{"compound": "Ga2PAs", "space_group": "Cm", "method": "DFT-PBEsol", "remark": "doubtful", "εs": 13.5}
{"compound": "orthorhombic NaBa3Gd3Si6O20", "space_group": "Ama2", "method": "DFT-r2SCAN", "distance to the convex hull [meV atom⁻¹]": 0.0, "E_coh [eV per atom]": 6.47, "theoretical density [g/cm³]": 4.74}
{"compound": "Cs3Y(PO4)2", "space_group": "P21", "method": "DFT-r2SCAN", "mean atoms-in-molecules (AIM) charge on Cs [e]": 0.88, "mean atoms-in-molecules (AIM) charge on Y [e]": 2.31, "mean atoms-in-molecules (AIM) charge on P [e]": 3.86, "mean atoms-in-molecules (AIM) charge on O [e]": -1.58}
{"compound": "hexagonal HoAgPb", "space_group": "P6_3mc", "method": "DFT-r2SCAN", "unscreened free-electron (Drude) plasma energy [eV]": 1.96, "smallest principal Drude plasma energy ħω_p [eV]": 1.39, "energy of the lowest-lying plasmon [eV]": 12.77, "solar absorptance at zero transmittance [%]": 48, "visible light transmittance of a 10 nm film [%]": 17, "width of the photon-energy range with hyperbolic dispersion [eV]": 0.00}
{"compound": "monoclinic C2H9GaN2", "space_group": "Cc", "method": "r2SCAN+rVV10", "distance to the convex hull [meV atom⁻¹]": 270, "E_coh [eV per atom]": 3.58, "theoretical density [g/cm³]": 1.74}
{"compound": "CoAu2InO6", "space_group": "C2/c", "method": "r2SCAN+U", "energy offset between the first and second valence bands [eV]": 0.00}
{"compound": "monoclinic CsRbAg2HfSe4", "space_group": "P2", "method": "r2SCAN+rVV10", "distance to the convex hull [meV atom⁻¹]": 2, "E_coh [eV per atom]": 3.96, "theoretical density [g/cm³]": 5.66, "heat of formation with spin-orbit effects included [eV per atom]": -1.129}
{"compound": "tetragonal Sc3RuGa2", "space_group": "P4/mmm", "system": "(101) facet, ScGa termination above ScRu", "method": "DFT-r2SCAN", "workfunction [eV]": 3.43}
{"compound": "tetragonal VCo2Ni", "space_group": "P4/mmm", "method": "r2SCAN+SOC", "orbital moment per V atom (M ∥ c) [μB]": -0.009, "orbital moment per Co atom (M ∥ c) [μB]": 0.040, "orbital moment per Ni atom (M ∥ c) [μB]": 0.003, "V orbital moment for magnetization along the a axis [μB]": -0.015, "Co orbital moment for magnetization along the a axis [μB]": 0.043, "Ni orbital moment for magnetization along the a axis [μB]": 0.001}
{"compound": "monoclinic SrGa2SiO6", "space_group": "C2/c", "system": "electron transport", "method": "r2SCAN+SOC", "300 K Seebeck coefficient when doped to 1e+18 carriers per cubic centimeter [uV/K]": -386, "300 K Seebeck coefficient when doped to 1e+19 carriers per cubic centimeter [uV/K]": -197, "300 K Seebeck coefficient when doped to 1e+20 carriers per cubic centimeter [uV/K]": -61}
{"compound": "monoclinic Ca3Ga2N4", "space_group": "C2/c", "system": "vacancy on the Ga sublattice", "method": "r2SCAN with HSE06 band edges", "remark": "further charges may be stable", "zero-phonon energy for electron capture at a centre of charge -2 [eV]": 2.10, "structural relaxation energy after a defect of charge -2 captures an electron [eV]": 0.65, "average phonon energy ⟨ħω⟩ for electron trapping at a defect of charge -2 [meV]": 47, "lower limit of the Huang-Rhys parameter for electron capture at q = -2": 13.7, "classical electron capture barrier for charge state -2 [eV]": 0.82, "PL peak position for radiative electron capture by the -2 charge state [eV]": 1.46}
{"compound": "Ta4C3N", "space_group": "Pm-3m", "method": "DFT-r2SCAN", "ε2 at 0.5 eV excluding the intraband (Drude) term": 64, "ε2 at 0.75 eV excluding the intraband (Drude) term": 25, "ε2 at 1 eV excluding the intraband (Drude) term": 19, "ε2 at 1.25 eV excluding the intraband (Drude) term": 18, "ε2 at 1.5 eV excluding the intraband (Drude) term": 21, "ε2 at 2 eV excluding the intraband (Drude) term": 6.6}
{"compound": "orthorhombic LiBaYS3", "space_group": "Cmcm", "method": "DFT-r2SCAN", "formation enthalpy [eV per atom]": -2.26}
{"compound": "monoclinic HgB2F6", "space_group": "C2/c", "method": "r2SCAN+rVV10", "mean atoms-in-molecules (AIM) charge on Hg [e]": 0.06, "mean atoms-in-molecules (AIM) charge on B [e]": 2.51, "mean atoms-in-molecules (AIM) charge on F [e]": -0.85}
{"compound": "monoclinic TlPmSiS4", "space_group": "P2_1/m", "method": "r2SCAN+rVV10", "formation enthalpy [eV per atom]": -1.37}
{"compound": "monoclinic RbGd(SO4)2", "space_group": "P2/c", "method": "DFT-r2SCAN", "effective mass of holes at 3° to the c-axis [mₑ]": 9.7, "effective mass of holes in the b direction [mₑ]": 31}